Calculated properties

With r2SCAN+U, we obtain for La₂MnSnO₆ in R3̄, no. 148 a formation energy of -2.92 eV/atom.
Calculations on chalcopyrite CuInTe₂ with HSE06+D3 yield a formation energy of -0.33 eV/atom. Experimentally, it has a formation enthalpy of -107.1 kJ/mol.